## orthorhombic perovskite RuCaO3
HSE06 results
remark: doubtful: it includes the strain energy of another functional's geometry
enthalpy of formation: -1.9 eV per atom

## Sr2CuAgP2 (P-6m2)
r2SCAN results
enthalpy of formation: -0.9 eV per atom

## magnesium silver antimonide (MgAgSb) (P-43m, #215)
r2SCAN results
enthalpy of formation: -0.3 eV per atom

## calcium platinum boride (CaPt3B) (P-6m2, #187)
r2SCAN results
enthalpy of formation: -0.8 eV per atom

## Zn3AlAs3 (C2221)
r2SCAN+rVV10 results
enthalpy of formation: -0.3 eV per atom

## thorium bismuth nitride (Th3Bi2N2) (C2/m, #12)
r2SCAN results
enthalpy of formation: -1.5 eV per atom

## Ca2ZrTiN4 (P4mm)
SevenNet-l3i5 (machine-learned potential) results
enthalpy of formation: -1.4 eV per atom

## AlZnON (Pmc21, #26)
HSE06+D3 results
enthalpy of formation: -1.6 eV per atom

## Li2IrCl6 (Pnnm)
r2SCAN results
enthalpy of formation: -1.3 eV per atom

## PaS2O8Br (P-3m1, #164)
r2SCAN results
enthalpy of formation: -1.9 eV per atom

## Fe2Na2OSe2 (I4/mmm, #139)
HSE06 results
enthalpy of formation: -1.2 eV per atom

## Mo-Ag-Co compound Mo2Ag3Co3 (Amm2, #38)
PBEsol results
enthalpy of formation: 0.5 eV per atom